Calculations on the tantalum ruthenium oxide TaRuO4 [Pmmm] with PBEsol yield a volume of the conventional unit cell (12 atoms) of 133.2 Å³. Calculations on GeICl [Pnma] with r2SCAN yield a volume of the conventional unit cell (Z = 4) of 387.6 Å³ and a volume per atom of 32.30 Å³. Calculations on In4AlPN4 [Imm2] with r2SCAN yield a volume of the conventional unit cell of 324.1 Å³ and a number of atoms in the cell of 20. Calculations on the vanadium molybdenum oxide V2MoO8 [Cmm2] with PBEsol yield a volume of the conventional unit cell (22 atoms) of 284.5 Å³.